DFT results

Ni2CuAl [Pmmm] by WC => volume of the unit cell 44.93 Å³, number of atoms in the cell 4
ZrMoN2 [P-3m1] by LDA => cell volume V 42.88 Å³, number of formula units Z 1, volume per atom 10.72 Å³
HfZrC2 [P4/mmm] by PBEsol => conventional cell volume 49.96 Å³, number of atoms in the cell 4
PdTe [P63/mmc] by PBEsol => unit cell volume (Z = 6) 250.9 Å³, volume per atom 20.91 Å³